Simulation summary

[r2SCAN meta-GGA] AlDyFe2 (P-3m1) (remark: 4f moments left out): magnetic moment = 4.31 μB/formula unit
[AM05] BaMnSb2 (I4/mmm): magnetic moment = 0.00 μB/formula unit
[r2SCAN meta-GGA] F4InLi (Pbcn): magnetic moment = 0.00 μB/formula unit
[SCAN] α-O4Sr2V (remark: other calculations of this phase find no net moment): magnetic moment = 1.00 μB/formula unit
[HSE06 hybrid DFT] Bi3InO16Ta4 (P2): magnetic moment = 0.00 μB/formula unit
[r2SCAN+U] spinel CdIn2O4 (Fd-3m): magnetic moment = 0.00 μB/formula unit